Calculated properties

Task: estimate the r2SCAN meta-GGA result for MgZn2O3 [Cc].
Answer: shear modulus G 45 GPa and Young modulus 121 GPa

Q: What does r²SCAN+rVV10 give for C₂H₃CuN₄S [P2₁/c]?
A: The shear modulus G is 15.1 GPa, the Young modulus is 38.5 GPa, the Poisson's coefficient ν is 0.28, the crystallographic density Dx is 2.56 g/cm3, the bulk modulus is 24.0 GPa and the AU is 1.8.

Task: estimate the DFT (PBEsol) result for W₄BeB₄ (tungsten beryllium boride) [Cmcm].
Answer: shear modulus G 210 GPa and Young modulus 520 GPa

Task: estimate the r2SCAN meta-GGA result for Rh₂CrGa intermetallic [Fm-3m].
Answer: shear modulus G 46.7 GPa, Young modulus 130 GPa, Poisson's coefficient ν 0.39, crystallographic density Dx 9.98 g/cm3, bulk modulus 207 GPa and AU 23

Q: What does r2SCAN meta-GGA give for Sc2PdGe [P21/m]?
A: The shear modulus G is 53 GPa and the Young modulus is 136 GPa.

Q: What does r²SCAN+rVV10 give for C8H20N6O4S2 [P-1]?
A: The shear modulus G is 9.8 GPa, the Young modulus is 24.8 GPa, the Poisson's coefficient ν is 0.27, the crystallographic density Dx is 1.55 g/cm3, the bulk modulus is 16.5 GPa and the AU is 1.4.

Q: What does r2SCAN meta-GGA give for V₂Al₃ intermetallic [C2/m]?
A: The shear modulus G is 96 GPa and the Young modulus is 234 GPa.

Task: estimate the r²SCAN+U result for NaCo₃H₂P₃O₁₂ [C2/c].
Answer: shear modulus G 49.1 GPa, Young modulus 129 GPa, Poisson's coefficient ν 0.31, crystallographic density Dx 3.77 g/cm3, bulk modulus 112 GPa and AU 0.40

Task: estimate the r2SCAN meta-GGA result for MnPt₂ intermetallic [I4₁/amd].
Answer: shear modulus G 89 GPa and Young modulus 234 GPa

Task: estimate the r²SCAN+U result for WVYLiO₆ [R3].
Answer: shear modulus G 69 GPa and Young modulus 174 GPa

Q: What does r²SCAN+rVV10 give for ScMgPS [Pnma]?
A: The shear modulus G is 51 GPa and the Young modulus is 127 GPa.

Task: estimate the r²SCAN+U result for xanthiosite (Ni₃As₂O₈).
Answer: shear modulus G 69.5 GPa, Young modulus 178 GPa, Poisson's coefficient ν 0.28, crystallographic density Dx 5.35 g/cm3, bulk modulus 134 GPa and AU 0.04
When it is measured, the density is 5.47 g/cm³ (xanthiosite).

Q: What does r2SCAN meta-GGA give for Y₂Ni₂Ir₂P₃ (yttrium nickel iridium phosphide) [I-4m2]?
A: The shear modulus G is 85.9 GPa, the Young modulus is 221 GPa, the Poisson's coefficient ν is 0.29, the crystallographic density Dx is 9.04 g/cm3, the bulk modulus is 172 GPa and the AU is 0.32.

Task: estimate the r2SCAN meta-GGA result for Sr2NiRuGa6 [C2/m].
Answer: shear modulus G 37.9 GPa, Young modulus 98.2 GPa, Poisson's coefficient ν 0.30, crystallographic density Dx 6.13 g/cm3, bulk modulus 79.3 GPa and AU 3.4

Q: What does r2SCAN meta-GGA give for Ir₂O₅ (iridium oxide) [C2/c]?
A: The shear modulus G is 99.3 GPa, the Young modulus is 254 GPa, the Poisson's coefficient ν is 0.28, the crystallographic density Dx is 10.4 g/cm3, the bulk modulus is 189 GPa and the AU is 1.4.

Task: estimate the r2SCAN meta-GGA result for ordered Pt₃In₀.₇₅Ga₀.₂₅ [P4/mmm].
Answer: shear modulus G 68.8 GPa, Young modulus 187 GPa, Poisson's coefficient ν 0.36, crystallographic density Dx 18 g/cm3, bulk modulus 224 GPa and AU 0.38

Task: estimate the r2SCAN meta-GGA result for BaAgAl₃ intermetallic [I4mm].
Answer: shear modulus G 34.2 GPa, Young modulus 85.4 GPa, Poisson's coefficient ν 0.25, crystallographic density Dx 4.61 g/cm3, bulk modulus 56.7 GPa and AU 0.65

Q: What does r2SCAN meta-GGA give for MoFe₄Ru intermetallic [F-43m]?
A: The shear modulus G is 88.2 GPa, the Young modulus is 230 GPa, the Poisson's coefficient ν is 0.30, the crystallographic density Dx is 9.23 g/cm3, the bulk modulus is 196 GPa and the AU is 0.25.

Q: What does r2SCAN meta-GGA give for BaSrAg3 [Cmcm]?
A: The shear modulus G is 15.4 GPa, the Young modulus is 40.0 GPa, the Poisson's coefficient ν is 0.30, the crystallographic density Dx is 5.95 g/cm3, the bulk modulus is 32.8 GPa and the AU is 0.24.

Task: estimate the r2SCAN meta-GGA result for ScNi2B2C [Cmcm].
Answer: shear modulus G 85 GPa and Young modulus 223 GPa

Task: estimate the r²SCAN+rVV10 result for ordered CsW₁.₅Mo₁.₅Te₁.₅Se₁.₅ [P-6].
Answer: shear modulus G 17 GPa and Young modulus 44 GPa

Q: What does r2SCAN meta-GGA give for Mg₁₅Ni₇Al₈O₁₅ (magnesium nickel aluminum oxide) [P4/mmm]?
A: The shear modulus G is 116 GPa and the Young modulus is 282 GPa.

Q: What does r2SCAN meta-GGA give for TiMoCu intermetallic [P4/nmm]?
A: The shear modulus G is 86.9 GPa, the Young modulus is 225 GPa, the Poisson's coefficient ν is 0.30, the crystallographic density Dx is 7.93 g/cm3, the bulk modulus is 183 GPa and the AU is 0.05.

Q: What does r2SCAN meta-GGA give for CdBaOTe [P6₃mc]?
A: The shear modulus G is 19 GPa and the Young modulus is 51 GPa.

Task: estimate the r²SCAN+rVV10 result for CaPS₄ [P-1].
Answer: shear modulus G 8.2 GPa, Young modulus 21.3 GPa, Poisson's coefficient ν 0.29, crystallographic density Dx 2.21 g/cm3, bulk modulus 14.5 GPa and AU 5.6

Q: What does r2SCAN meta-GGA give for TiTa2W [P4/mmm]?
A: The shear modulus G is 71.6 GPa, the Young modulus is 192 GPa, the Poisson's coefficient ν is 0.34, the crystallographic density Dx is 14.4 g/cm3, the bulk modulus is 198 GPa and the AU is 0.01.

Task: estimate the r2SCAN meta-GGA result for Ag₄Al₅ intermetallic [P-1].
Answer: shear modulus G 31.5 GPa, Young modulus 85.4 GPa, Poisson's coefficient ν 0.36, crystallographic density Dx 6.38 g/cm3, bulk modulus 99.0 GPa and AU 0.59

Task: estimate the r2SCAN meta-GGA result for Ca3NiIn3Sn2 [P-62m].
Answer: shear modulus G 36.2 GPa, Young modulus 88.7 GPa, Poisson's coefficient ν 0.22, crystallographic density Dx 5.68 g/cm3, bulk modulus 53.5 GPa and AU 0.21

Task: estimate the r²SCAN+rVV10 result for GeNb₃Te₆ [Pnma].
Answer: shear modulus G 24.9 GPa, Young modulus 61.3 GPa, Poisson's coefficient ν 0.23, crystallographic density Dx 6.96 g/cm3, bulk modulus 32.2 GPa and AU 3.3

Q: What does r2SCAN meta-GGA give for Ta₄NiP (tantalum nickel phosphide) [I422]?
A: The shear modulus G is 145 GPa, the Young modulus is 363 GPa, the Poisson's coefficient ν is 0.25, the crystallographic density Dx is 14.6 g/cm3, the bulk modulus is 242 GPa and the AU is 0.03.

Q: What does r2SCAN meta-GGA give for YScAgIn intermetallic [F-43m]?
A: The shear modulus G is 33.3 GPa, the Young modulus is 87.0 GPa, the Poisson's coefficient ν is 0.30, the crystallographic density Dx is 6.33 g/cm3, the bulk modulus is 74.0 GPa and the AU is 0.41.

Task: estimate the r²SCAN+U result for Sr₃MnTi₄O₁₂ (strontium manganese titanium oxide) [P4₂/nmc].
Answer: shear modulus G 113 GPa and Young modulus 283 GPa